Computed values

Within r²SCAN+U+rVV10, Co$_{2}$IrBr$_{8}$ [P-1] is found to have an E$_{hull}$ of 24 meV per atom, a D(E$_{F}$) of 0.06 per eV per atom, an unenhanced Sommerfeld coefficient γ of 1.5 mJ/(mol K²), a density ρ of 5.49 g/cm3 and a formation energy with SOC of -0.490 eV per atom.
ZnAl2Se4 [I-4] was studied in PET-OMAD-S (machine-learned potential), where its direction-averaged CLTE at room temperature equals 9.085 ppm/K, its Grüneisen parameter at room temperature equals 0.697, its C$_{p}$ at room temperature equals 160.72 J/(mol K) and its 298.15 K entropy equals 231.49 J/(mol K).
Within r²SCAN+rVV10, amorphous In64Ga23Hf13 oxide (remark: a learned potential made the glass) is found to have a S$_{vib}$(300 K) of 2.61 k_B per atom and a ZPVE of 63.2 meV per atom.
Within DFT (r2SCAN), CeMn₄S₈ [R-3m, #166] is found to have an E$_{hull}$ of 73 meV per atom, a cohesive energy per atom of 4.23 eV per atom, a D(E$_{F}$) of 0.42 per eV per atom, an unenhanced Sommerfeld coefficient γ of 13.0 mJ/(mol K²) and a density ρ of 3.70 g/cm3.